Simulation summary

Within DFT-r2SCAN, Co3 Pd1 (Pmmm, no. 47) (remark: another spin order may be lower) is found to have a total spin moment of 6.00 μB per formula unit. Cs2MgI2Cl2 (I4/mmm) was studied in r2SCAN+rVV10, where its total spin moment equals 0.00 μB per formula unit. Within DFT-r2SCAN, Nb2 Si1 (I4/mcm, no. 140) is found to have a total spin moment of 0.00 μB per formula unit. Cu1 Si1 Ta1 (Pnma, no. 62) was studied in DFT-r2SCAN, where its total spin moment equals 0.00 μB per formula unit. Ca1 Ge7 Rh3 (R-3c, no. 167) was studied in r2SCAN+rVV10, where its total spin moment equals 0.00 μB per formula unit. Co6 Ru1 (C2/m, no. 12) was studied in DFT-PBEsol (remark: another spin order may be lower), where its total spin moment equals 8.03 μB per formula unit. Co2 Pd1 Pt4 (I4mm, no. 107) was studied in rMS-RPBEl (remark: another spin order may be lower), where its total spin moment equals 5.20 μB per formula unit. Within DFT-r2SCAN, Li2 Lu2 N7 Y4 (I4/mmm, no. 139) is found to have a total spin moment of 0.00 μB per formula unit. Bi9 Co2 La9 (I4/mmm, no. 139) was studied in DFT-PBEsol, where its total spin moment equals 2.48 μB per formula unit. In1 O6 Ta1 V1 (C2/c, no. 15) was studied in r2SCAN+U, where its total spin moment equals 1.00 μB per formula unit. Within DFT-r2SCAN, WP (P42mc) is found to have a total spin moment of 0.00 μB per formula unit. Within DFT-r2SCAN, Cl1 Li1 Mg1 S1 (P4/mmm, no. 123) is found to have a total spin moment of 0.00 μB per formula unit. Within r2SCAN+U, Cl6 Np1 Rb1 Sr1 (P-31c, no. 163) is found to have a total spin moment of 4.00 μB per formula unit. Cl1 Rh1 Te1 (C2/m, no. 12) was studied in r2SCAN+rVV10, where its total spin moment equals 0.00 μB per formula unit. covellite CuS (P63/mmc, no. 194) was studied in DFT-PBEsol, where its total spin moment equals 0.00 μB per formula unit. Cr1 Cu2 O4 (Fd-3m, no. 227) was studied in r2SCAN+U, where its total spin moment equals 0.00 μB per formula unit. Ti2 Zn2 Zr1 (I4/mmm, no. 139) was studied in DFT-r2SCAN, where its total spin moment equals 0.00 μB per formula unit. Within r2SCAN+D4, I2 Si2 Te3 (C2/m, no. 12) is found to have a total spin moment of 0.00 μB per formula unit. SrBiO2Cl (Cmcm) was studied in DFT-r2SCAN, where its total spin moment equals 0.00 μB per formula unit. NaCaNpBr6 (P-31c) was studied in r2SCAN+U, where its total spin moment equals 4.00 μB per formula unit. Within DFT-r2SCAN, Mg4GeSi (Cmmm) is found to have a total spin moment of 0.00 μB per formula unit. Cs1 Ho1 K2 O8 P2 (P-3m1, no. 164) was studied in DFT-r2SCAN (remark: 4f moments left out), where its total spin moment equals 0.00 μB per formula unit. Within DFT-r2SCAN, gamma-CuTi-type ZrAg is found to have a total spin moment of 0.00 μB per formula unit. Within DFT-r2SCAN, La5 O12 Os2 (C2/m, no. 12) is found to have a total spin moment of 0.00 μB per formula unit.